{"compound": "ordered Mo₀.₅W₀.₅N", "space_group": "P6̄m2, no. 187", "method": "PBEsol+DMFT", "γ [mJ/(mol K²)]": 3.688}
{"compound": "SiO₂–P₂O₅–K₂O glass (80.2 mol% SiO₂, 16.8 mol% P₂O₅, 3 mol% K₂O)", "method": "r2SCAN+rVV10", "remark": "a learned potential made the glass; the cells have voids", "S_vib at T = 300 K [k_B per atom]": 1.80, "vibrational zero-point energy [meV/atom]": 104}
{"compound": "sodium cadmium aluminum fluoride NaCdAlF₆", "space_group": "Pnma, no. 62", "method": "r²SCAN", "entropy of lattice vibrations at 50 K [J/(mol K)]": 17.1, "entropy of lattice vibrations at 100 K [J/(mol K)]": 57.6, "entropy of lattice vibrations at 200 K [J/(mol K)]": 142.2, "entropy of lattice vibrations at 298 K [J/(mol K)]": 210.6, "entropy of lattice vibrations at 600 K [J/(mol K)]": 351.0, "entropy of lattice vibrations at 1000 K [J/(mol K)]": 462.6}
{"compound": "KAu(IO₃)₄", "space_group": "P1, no. 1", "method": "r²SCAN", "heat capacity Cv at 50 K [J/(mol K)]": 99, "heat capacity Cv at 100 K [J/(mol K)]": 191, "heat capacity Cv at 200 K [J/(mol K)]": 293, "heat capacity Cv at 298 K [J/(mol K)]": 349, "heat capacity Cv at 600 K [J/(mol K)]": 416, "heat capacity Cv at 1000 K [J/(mol K)]": 436}
{"compound": "La₆IrPt₃ intermetallic", "space_group": "P2₁/c, no. 14", "method": "r²SCAN", "distance to the convex hull [meV/atom]": 31, "E_coh per atom [eV/atom]": 5.74, "DOS at the Fermi level [per eV per atom]": 0.82, "unrenormalized Sommerfeld coefficient γ0 [mJ/(mol K²)]": 19.3, "volumetric mass density [g/cm^3]": 8.89, "formation energy E_f calculated with spin–orbit coupling (SOC) [eV/atom]": -0.931}
{"compound": "Mg5AgIn", "space_group": "P4/mmm", "method": "r²SCAN", "distance to the convex hull [meV/atom]": 73, "E_coh per atom [eV/atom]": 2.03, "DOS at the Fermi level [per eV per atom]": 0.34, "unrenormalized Sommerfeld coefficient γ0 [mJ/(mol K²)]": 5.67, "volumetric mass density [g/cm^3]": 3.64}
{"compound": "strontium aluminum germanide SrAl₂Ge₂", "space_group": "P3̄m1, no. 164", "method": "r²SCAN", "entropy of lattice vibrations at 50 K [J/(mol K)]": 13.5, "entropy of lattice vibrations at 100 K [J/(mol K)]": 49.0, "entropy of lattice vibrations at 200 K [J/(mol K)]": 111.5, "entropy of lattice vibrations at 298 K [J/(mol K)]": 156.0, "entropy of lattice vibrations at 600 K [J/(mol K)]": 239.5, "entropy of lattice vibrations at 1000 K [J/(mol K)]": 302.5}
{"compound": "chalcopyrite AgInSe₂", "space_group": "I4̄2d, no. 122", "method": "r2SCAN+rVV10", "heat capacity Cv at 50 K [J/(mol K)]": 46.0, "heat capacity Cv at 100 K [J/(mol K)]": 74.8, "heat capacity Cv at 200 K [J/(mol K)]": 92.0, "heat capacity Cv at 298 K [J/(mol K)]": 96.0, "heat capacity Cv at 600 K [J/(mol K)]": 98.8, "heat capacity Cv at 1000 K [J/(mol K)]": 99.6}
{"compound": "strontium palladium antimonide Sr₂Pd₂Sb₃", "space_group": "Cmcm, no. 63", "method": "r2SCAN+rVV10", "distance to the convex hull [meV/atom]": 73, "E_coh per atom [eV/atom]": 3.87, "DOS at the Fermi level [per eV per atom]": 0.31, "unrenormalized Sommerfeld coefficient γ0 [mJ/(mol K²)]": 5.11, "volumetric mass density [g/cm^3]": 7.00, "formation energy E_f calculated with spin–orbit coupling (SOC) [eV/atom]": -0.847}
{"compound": "Ti₆ZnGa intermetallic", "space_group": "Pm3̄, no. 200", "method": "PBEsol+DMFT", "γ [mJ/(mol K²)]": 10.968}
{"compound": "Ba6As2ON", "space_group": "P21/c", "method": "r2SCAN+rVV10", "distance to the convex hull [meV/atom]": 44, "E_coh per atom [eV/atom]": 4.12, "DOS at the Fermi level [per eV per atom]": 0.42, "unrenormalized Sommerfeld coefficient γ0 [mJ/(mol K²)]": 9.9, "volumetric mass density [g/cm^3]": 5.53}
{"compound": "amorphous Al70Si30 oxynitride with 50% N", "method": "r2SCAN+rVV10", "remark": "a learned potential made the glass", "S_vib at T = 300 K [k_B per atom]": 1.46, "vibrational zero-point energy [meV/atom]": 98.0}
{"compound": "SbSiTe₃", "space_group": "R3̄, no. 148", "method": "r2SCAN+rVV10, harmonic", "upper edge divided by lower edge of the lowest-frequency gap in the r2SCAN phonon spectrum (set to 1 without a gap)": 1.48, "zero-point energy EZP from r2SCAN phonons [meV/atom]": 25.8, "r2SCAN vibrational entropy at 298 K [J/(mol K)]": 213.0}
{"compound": "Sc₆PSe₃S₂", "space_group": "C2/m, no. 12", "method": "r²SCAN", "distance to the convex hull [meV/atom]": 20, "E_coh per atom [eV/atom]": 5.37, "DOS at the Fermi level [per eV per atom]": 0.44, "unrenormalized Sommerfeld coefficient γ0 [mJ/(mol K²)]": 12.5, "volumetric mass density [g/cm^3]": 4.32}
{"compound": "manganese arsenide MnAs₄", "space_group": "P1̄, no. 2", "method": "PBEsol+DMFT", "γ [mJ/(mol K²)]": 7.270}
{"compound": "Hf₄AuZn₃ intermetallic", "space_group": "Pmm2, no. 25", "method": "r²SCAN", "distance to the convex hull [meV/atom]": 52, "E_coh per atom [eV/atom]": 4.45, "DOS at the Fermi level [per eV per atom]": 0.71, "unrenormalized Sommerfeld coefficient γ0 [mJ/(mol K²)]": 13.36, "volumetric mass density [g/cm^3]": 12.43, "formation energy E_f calculated with spin–orbit coupling (SOC) [eV/atom]": -0.304}
{"compound": "Ca2PtAs2", "space_group": "C2/m", "method": "r²SCAN", "distance to the convex hull [meV/atom]": 78, "E_coh per atom [eV/atom]": 4.25, "DOS at the Fermi level [per eV per atom]": 0.31, "unrenormalized Sommerfeld coefficient γ0 [mJ/(mol K²)]": 3.60, "volumetric mass density [g/cm^3]": 6.27, "formation energy E_f calculated with spin–orbit coupling (SOC) [eV/atom]": -1.115}
{"compound": "As₃₅Te₆₀Se₅ glass (at.%)", "method": "r2SCAN+rVV10", "remark": "a learned potential made the glass", "S_vib at T = 300 K [k_B per atom]": 5.70, "vibrational zero-point energy [meV/atom]": 20.4}
{"compound": "ordered Hf₀.₅Ti₀.₅Ir₃", "space_group": "Fm3̄m, no. 225", "method": "PBEsol+DMFT", "γ [mJ/(mol K²)]": 6.780}
{"compound": "LaPdTl", "space_group": "P-62m", "method": "r²SCAN", "heat capacity Cv at 50 K [J/(mol K)]": 46.5, "heat capacity Cv at 100 K [J/(mol K)]": 65.7, "heat capacity Cv at 200 K [J/(mol K)]": 72.3, "heat capacity Cv at 298 K [J/(mol K)]": 73.8, "heat capacity Cv at 600 K [J/(mol K)]": 74.4, "heat capacity Cv at 1000 K [J/(mol K)]": 74.7}
{"compound": "Mg6AgAl2", "space_group": "P-62m", "method": "r²SCAN", "distance to the convex hull [meV/atom]": 24, "E_coh per atom [eV/atom]": 2.30, "DOS at the Fermi level [per eV per atom]": 0.38, "unrenormalized Sommerfeld coefficient γ0 [mJ/(mol K²)]": 8.10, "volumetric mass density [g/cm^3]": 2.83}
{"compound": "YRhSn₂ intermetallic", "space_group": "Cmcm, no. 63", "method": "r²SCAN", "distance to the convex hull [meV/atom]": 5, "E_coh per atom [eV/atom]": 4.79, "DOS at the Fermi level [per eV per atom]": 0.38, "unrenormalized Sommerfeld coefficient γ0 [mJ/(mol K²)]": 3.56, "volumetric mass density [g/cm^3]": 8.19, "formation energy E_f calculated with spin–orbit coupling (SOC) [eV/atom]": -0.763}
{"compound": "thorium plutonium sulfide Th₂PuS₃", "space_group": "C2/m, no. 12", "method": "r²SCAN", "distance to the convex hull [meV/atom]": 11, "E_coh per atom [eV/atom]": 6.08, "DOS at the Fermi level [per eV per atom]": 0.67, "unrenormalized Sommerfeld coefficient γ0 [mJ/(mol K²)]": 9.42, "volumetric mass density [g/cm^3]": 9.64, "formation energy E_f calculated with spin–orbit coupling (SOC) [eV/atom]": -2.056}
{"compound": "MgZrGa₂ intermetallic", "space_group": "P4/mmm, no. 123", "method": "PET-OMAD-S (machine-learned potential)", "entropy at 298.15 K [J/(mol K)]": 133.64}
{"compound": "Hf₅Mn₄Ru intermetallic", "space_group": "P4/mmm, no. 123", "method": "PBEsol+DMFT", "γ [mJ/(mol K²)]": 76.90}
{"compound": "GeO₂–PbO glass (78 mol% GeO₂, 22 mol% PbO)", "method": "r2SCAN+rVV10", "remark": "a learned potential made the glass", "S_vib at T = 300 K [k_B per atom]": 2.65, "vibrational zero-point energy [meV/atom]": 72.4}
{"compound": "HfAu₈ intermetallic", "space_group": "I4/mmm, no. 139", "method": "r²SCAN", "distance to the convex hull [meV/atom]": 64, "E_coh per atom [eV/atom]": 3.93, "DOS at the Fermi level [per eV per atom]": 0.40, "unrenormalized Sommerfeld coefficient γ0 [mJ/(mol K²)]": 8.55, "volumetric mass density [g/cm^3]": 18.08, "formation energy E_f calculated with spin–orbit coupling (SOC) [eV/atom]": -0.186}
{"compound": "CaAg₄In₂ intermetallic", "space_group": "R3̄m, no. 166", "method": "r²SCAN", "distance to the convex hull [meV/atom]": 93, "E_coh per atom [eV/atom]": 2.78, "DOS at the Fermi level [per eV per atom]": 0.35, "unrenormalized Sommerfeld coefficient γ0 [mJ/(mol K²)]": 5.81, "volumetric mass density [g/cm^3]": 7.60}
{"compound": "Ag3Bi2GeTe6", "space_group": "C2/m", "method": "r2SCAN+rVV10", "distance to the convex hull [meV/atom]": 39, "E_coh per atom [eV/atom]": 2.93, "DOS at the Fermi level [per eV per atom]": 0.27, "unrenormalized Sommerfeld coefficient γ0 [mJ/(mol K²)]": 7.6, "volumetric mass density [g/cm^3]": 7.90, "formation energy E_f calculated with spin–orbit coupling (SOC) [eV/atom]": -0.095}
{"compound": "lanthanum manganese arsenide La₄Mn₂As₅", "space_group": "P3̄m1, no. 164", "method": "r2SCAN+rVV10", "distance to the convex hull [meV/atom]": 0.0, "E_coh per atom [eV/atom]": 5.01, "DOS at the Fermi level [per eV per atom]": 0.30, "unrenormalized Sommerfeld coefficient γ0 [mJ/(mol K²)]": 7.8, "volumetric mass density [g/cm^3]": 6.03}
{"compound": "La₃Mg₄Ir₄ intermetallic", "space_group": "Immm, no. 71", "method": "r²SCAN", "distance to the convex hull [meV/atom]": 61, "E_coh per atom [eV/atom]": 4.84, "DOS at the Fermi level [per eV per atom]": 0.39, "unrenormalized Sommerfeld coefficient γ0 [mJ/(mol K²)]": 10.1, "volumetric mass density [g/cm^3]": 9.03, "formation energy E_f calculated with spin–orbit coupling (SOC) [eV/atom]": -0.525}
{"compound": "zirconium cobalt rhodium silicide ZrCoRhSi₂", "space_group": "I4̄m2, no. 119", "method": "r²SCAN", "distance to the convex hull [meV/atom]": 20, "E_coh per atom [eV/atom]": 5.92, "DOS at the Fermi level [per eV per atom]": 0.37, "unrenormalized Sommerfeld coefficient γ0 [mJ/(mol K²)]": 4.30, "volumetric mass density [g/cm^3]": 7.15}